First-principles data

Q: What does r2SCAN with spin–orbit coupling give for KNaMoO₂F₄ [No. 129] (remark: The holes are so heavy that they may hop rather than move in bands, which the calculation assumes)?
A: The undoped conductivity over relaxation time (a, 900 K) is 2.4e-05 ×10¹⁸ per Ω m s and the undoped conductivity over relaxation time (c, 900 K) is 5.9e-05 ×10¹⁸ per Ω m s.

Q: What does HSE06 with spin–orbit coupling give for Sr₃BiN [No. 221]?
A: The undoped conductivity over relaxation time (300 K) is 1.8e-05 ×10¹⁸ per Ω m s, the undoped conductivity over relaxation time (600 K) is 0.013 ×10¹⁸ per Ω m s and the undoped conductivity over relaxation time (900 K) is 0.16 ×10¹⁸ per Ω m s.

Task: estimate the r2SCAN with spin–orbit coupling result for AuSb₂S₂ [No. 11] (remark: The undoped crystal's own electrons and holes change the coefficient by 10 μV/K or more up to 10²¹ per cm³ at 300 K, up to 10²¹ at 600 K and up to 10²¹ at 900 K, and the second set's often at heavier doping and lower temperature too. Those values hang on the overlap, and on giving electrons and holes the same relaxation time. r2SCAN can close a real gap. HSE06 gives these bands no gap).
Answer: undoped conductivity over relaxation time (300 K) 120 ×10¹⁸ per Ω m s, undoped conductivity over relaxation time (600 K) 120 ×10¹⁸ per Ω m s and undoped conductivity over relaxation time (900 K) 120 ×10¹⁸ per Ω m s

Task: estimate the r2SCAN with spin–orbit coupling result for Sr₂CrO₅ [No. 12] (remark: The undoped crystal's own electrons and holes change the coefficient by 10 μV/K or more up to 10¹⁹ per cm³ at 900 K, and the second set's often at heavier doping and lower temperature too. Those values hang on the gap, and on giving electrons and holes the same relaxation time. r2SCAN usually makes a gap too narrow. HSE06 gives these bands a gap of 2.13 eV).
Answer: undoped conductivity over relaxation time (best conducting, 600 K) 0.0012 ×10¹⁸ per Ω m s, undoped conductivity over relaxation time (best conducting, 900 K) 0.063 ×10¹⁸ per Ω m s, undoped conductivity over relaxation time (second, 600 K) 0.00014 ×10¹⁸ per Ω m s, undoped conductivity over relaxation time (second, 900 K) 0.0052 ×10¹⁸ per Ω m s, undoped conductivity over relaxation time (third, 600 K) 4e-05 ×10¹⁸ per Ω m s and undoped conductivity over relaxation time (third, 900 K) 0.0014 ×10¹⁸ per Ω m s

Task: estimate the r2SCAN with spin–orbit coupling result for MgP₂ [No. 64] (remark: The undoped crystal's own electrons and holes change the coefficient by 10 μV/K or more up to 10¹⁸ per cm³ at 900 K, and the second set's often at heavier doping and lower temperature too. Those values hang on the gap, and on giving electrons and holes the same relaxation time. r2SCAN usually makes a gap too narrow. HSE06 gives these bands a gap of 1.30 eV).
Answer: undoped conductivity over relaxation time (a, 600 K) 0.00022 ×10¹⁸ per Ω m s, undoped conductivity over relaxation time (a, 900 K) 0.010 ×10¹⁸ per Ω m s, undoped conductivity over relaxation time (b, 600 K) 0.00032 ×10¹⁸ per Ω m s, undoped conductivity over relaxation time (b, 900 K) 0.015 ×10¹⁸ per Ω m s, undoped conductivity over relaxation time (c, 600 K) 0.00019 ×10¹⁸ per Ω m s and undoped conductivity over relaxation time (c, 900 K) 0.0077 ×10¹⁸ per Ω m s

Task: estimate the r2SCAN with spin–orbit coupling result for InGaN₂ [No. 122] (remark: The undoped crystal's own electrons and holes change the coefficient by 10 μV/K or more up to 10¹⁹ per cm³ at 900 K, and the second set's often at heavier doping and lower temperature too. Those values hang on the gap, and on giving electrons and holes the same relaxation time. r2SCAN usually makes a gap too narrow. HSE06 gives these bands a gap of 1.50 eV).
Answer: undoped conductivity over relaxation time (a, 600 K) 0.0033 ×10¹⁸ per Ω m s, undoped conductivity over relaxation time (a, 900 K) 0.075 ×10¹⁸ per Ω m s, undoped conductivity over relaxation time (c, 600 K) 0.0034 ×10¹⁸ per Ω m s and undoped conductivity over relaxation time (c, 900 K) 0.077 ×10¹⁸ per Ω m s

Task: estimate the r2SCAN with spin–orbit coupling result for CaCuP [No. 194] (remark: The undoped crystal's own electrons and holes change the coefficient by 10 μV/K or more up to 10¹⁹ per cm³ at 300 K, up to 10²⁰ at 600 K and up to 10²⁰ at 900 K, and the second set's often at heavier doping and lower temperature too. Those values hang on the overlap, and on giving electrons and holes the same relaxation time. r2SCAN can close a real gap. HSE06 gives these bands a gap of 0.40 eV).
Answer: undoped conductivity over relaxation time (300 K) 5.0 ×10¹⁸ per Ω m s, undoped conductivity over relaxation time (600 K) 11 ×10¹⁸ per Ω m s and undoped conductivity over relaxation time (900 K) 18 ×10¹⁸ per Ω m s

Task: estimate the r2SCAN with spin–orbit coupling result for Fe₃Al₂Si₃ [No. 2] (remark: The undoped crystal's own electrons and holes change the coefficient by 10 μV/K or more up to 10¹⁹ per cm³ at 600 K and up to 10²⁰ at 900 K, and the second set's often at heavier doping and lower temperature too. Those values hang on the gap, and on giving electrons and holes the same relaxation time. HSE06 gives these bands a gap of 1.00 eV).
Answer: undoped conductivity over relaxation time (best conducting, 300 K) 0.0023 ×10¹⁸ per Ω m s, undoped conductivity over relaxation time (best conducting, 600 K) 0.34 ×10¹⁸ per Ω m s, undoped conductivity over relaxation time (best conducting, 900 K) 2.0 ×10¹⁸ per Ω m s, undoped conductivity over relaxation time (second, 300 K) 0.0021 ×10¹⁸ per Ω m s, undoped conductivity over relaxation time (second, 600 K) 0.33 ×10¹⁸ per Ω m s and undoped conductivity over relaxation time (second, 900 K) 1.7 ×10¹⁸ per Ω m s

Task: estimate the r2SCAN with spin–orbit coupling result for InGa₂As₃ [No. 9] (remark: The undoped crystal's own electrons and holes change the coefficient by 10 μV/K or more up to 10¹⁸ per cm³ at 900 K, and the second set's often at heavier doping and lower temperature too. Those values hang on the gap, and on giving electrons and holes the same relaxation time. r2SCAN usually makes a gap too narrow. HSE06 gives these bands a gap of 0.91 eV).
Answer: undoped conductivity over relaxation time (third, 300 K) 1.9e-05 ×10¹⁸ per Ω m s, undoped conductivity over relaxation time (third, 600 K) 0.013 ×10¹⁸ per Ω m s and undoped conductivity over relaxation time (third, 900 K) 0.14 ×10¹⁸ per Ω m s

Q: What does r2SCAN with spin–orbit coupling give for Ba₂AlTe₄ [No. 11] (remark: The undoped crystal's own electrons and holes change the coefficient by 10 μV/K or more up to 10²⁰ per cm³ at 300 K, up to 10²¹ at 600 K and up to 10²¹ at 900 K, and the second set's often at heavier doping and lower temperature too. Those values, of which some even have their sign reversed, hang on the overlap, and on giving electrons and holes the same relaxation time. r2SCAN can close a real gap. HSE06 gives these bands no gap)?
A: The undoped conductivity over relaxation time (best conducting, 300 K) is 530 ×10¹⁸ per Ω m s, the undoped conductivity over relaxation time (best conducting, 600 K) is 540 ×10¹⁸ per Ω m s, the undoped conductivity over relaxation time (best conducting, 900 K) is 530 ×10¹⁸ per Ω m s, the undoped conductivity over relaxation time (second, 300 K) is 0.20 ×10¹⁸ per Ω m s, the undoped conductivity over relaxation time (second, 600 K) is 0.20 ×10¹⁸ per Ω m s and the undoped conductivity over relaxation time (second, 900 K) is 0.21 ×10¹⁸ per Ω m s.

Task: estimate the HSE06 with spin–orbit coupling result for Cs2Pd3Se4 [Fmmm].
Answer: undoped conductivity over relaxation time (a, 900 K) 0.00029 ×10¹⁸ per Ω m s, undoped conductivity over relaxation time (b, 900 K) 0.00027 ×10¹⁸ per Ω m s and undoped conductivity over relaxation time (c, 900 K) 0.00011 ×10¹⁸ per Ω m s

Q: What does HSE06 with spin–orbit coupling give for RbYTe₂ [No. 194]?
A: The undoped conductivity over relaxation time (a, 900 K) is 0.00028 ×10¹⁸ per Ω m s.